We ran r²SCAN on La8CoRh2 [C2/m] and found that its magnetic moment is 0.61 μB per formula unit.
We ran r²SCAN on Sc3TlN [Pm-3m] and found that its magnetic moment is 0.00 μB per formula unit.
When MgCoO₂ [P3m1] is calculated with GGA-PBE (remark: not the ground state), the magnetic moment is 3.00 μB per formula unit.
When EuIrPt [Imma] is calculated with mBEEF, the magnetic moment is 6.70 μB per formula unit.
When Hf2PbC [P63/mmc] is calculated with r²SCAN, the magnetic moment is 0.00 μB per formula unit.
We ran r²SCAN on CsYNb₂O₇ [Amm2] and found that its magnetic moment is 0.00 μB per formula unit.
We ran r²SCAN+rVV10 on Tl₂PtTiSe₄ [I4/mcm] and found that its magnetic moment is 0.00 μB per formula unit.
When PbCO₃ [R-3c] is calculated with PBE0, the magnetic moment is 0.00 μB per formula unit.
We ran r²SCAN on EuH₂B₂O₃ [P31m] and found that its magnetic moment is 7.00 μB per formula unit.
When Cs₂KCrBr₆ [Fm-3m] is calculated with HSE (remark: other calculations of this phase find no net moment), the magnetic moment is 3.0 μB per formula unit.
We ran r²SCAN+rVV10 on Cs₂LaLuO₄ [C2/m] and found that its magnetic moment is 0.00 μB per formula unit.
When LaN [P63/mmc] is calculated with r²SCAN, the magnetic moment is 0.00 μB per formula unit.
When NdIr₂Ge₂ [P4/nmm] is calculated with HSE (remark: other calculations of this phase find no net moment), the magnetic moment is 3.31 μB per formula unit.
We ran r²SCAN on LiBaAlSb₂ [P3m1] and found that its magnetic moment is 0.00 μB per formula unit.
When Ca2Mn2AuP3 [P3m1] is calculated with r²SCAN+rVV10, the magnetic moment is 0.1 μB per formula unit.
We ran r²SCAN+D4 on Cu2WS4 [P-42m] and found that its magnetic moment is 0.00 μB per formula unit.
When Mn₂Fe₂Si [P2₁2₁2₁] is calculated with r²SCAN (remark: the magnetic order is undecided), the magnetic moment is 11.84 μB per formula unit.
We ran r²SCAN on ZrCu4P3 [R-3m] and found that its magnetic moment is 0.00 μB per formula unit.
When TiF [R-3m] is calculated with r²SCAN+U+rVV10, the magnetic moment is 0.00 μB per formula unit.
When LaPdH₃ [Pm-3m] is calculated with r²SCAN, the magnetic moment is 0.00 μB per formula unit.
When Co₂Ni₃Cu₂ [Cm] is calculated with r²SCAN (remark: another spin order may be lower), the magnetic moment is 5.66 μB per formula unit.
We ran r²SCAN on Cs₃(TeO₃)I [R3m] and found that its magnetic moment is 0.00 μB per formula unit.
We ran r²SCAN on FeCo₂Rh₉ [P-3m1] and found that its magnetic moment is 11.98 μB per formula unit.
When Hf₂Fe₃Ga₄ [Fmmm] is calculated with r²SCAN, the magnetic moment is 5.16 μB per formula unit.
When MnSn₂ [I4/mcm] is calculated with r²SCAN (remark: other calculations of this phase find no net moment), the magnetic moment is 3.39 μB per formula unit.
We ran r²SCAN on KAuSn [Pnma] and found that its magnetic moment is 0.00 μB per formula unit.
When AlHfTaO₆ [Pbcn] is calculated with r²SCAN, the magnetic moment is 0.00 μB per formula unit.
We ran r²SCAN on LaNi₂GeAs [P4/nmm] and found that its magnetic moment is 0.00 μB per formula unit.
We ran HSE on beta-Ga₂Se₃ and found that its magnetic moment is 0.00 μB per formula unit.
When Mn₂Ti₃AlS₈ [R-3m] is calculated with LDA (remark: another spin order may be lower), the magnetic moment is 7.82 μB per formula unit.
We ran rev-vdW-DF2 on Ag₂PtBr₆ [R-3] and found that its magnetic moment is 0.00 μB per formula unit.
We ran r²SCAN on ErAl2 [Fd-3m] (remark: 4f moments left out) and found that its magnetic moment is 0.00 μB per formula unit.